a learned potential, on a structure that the potential relaxed and DFT didn't run on KRu2Sn2B (P4/mmm) finished: volume of the MLFF-optimized structure without DFT optimization = 18.90 Å3/atom, E_f (MLIP energy and geometry, not DFT-relaxed) = -0.150 eV per atom, MLIP energy above competing phases (MLIP-relaxed structure, no DFT relaxation) = 138 meV/atom
a learned potential, on a structure that the potential relaxed and DFT didn't run on Li3P7 (P212121) finished: volume of the MLFF-optimized structure without DFT optimization = 19.58 Å3/atom, E_f (MLIP energy and geometry, not DFT-relaxed) = -0.345 eV per atom, MLIP energy above competing phases (MLIP-relaxed structure, no DFT relaxation) = 74 meV/atom
a learned potential, on a structure that the potential relaxed and DFT didn't run on orthorhombic BiPbNi8 (No. 38) finished: volume of the MLFF-optimized structure without DFT optimization = 14.61 Å3/atom, E_f (MLIP energy and geometry, not DFT-relaxed) = 0.070 eV per atom, MLIP energy above competing phases (MLIP-relaxed structure, no DFT relaxation) = 76 meV/atom
a learned potential, on a structure that the potential relaxed and DFT didn't run on monoclinic Mn2MgBa3O6 (No. 5) finished: volume of the MLFF-optimized structure without DFT optimization = 17.23 Å3/atom, E_f (MLIP energy and geometry, not DFT-relaxed) = -2.632 eV per atom, MLIP energy above competing phases (MLIP-relaxed structure, no DFT relaxation) = 33 meV/atom